Calculated properties

## orthorhombic Mn2RuPd9 intermetallic (Cmmm)
r²SCAN results
atomic volume: 14.9 Å³ per atom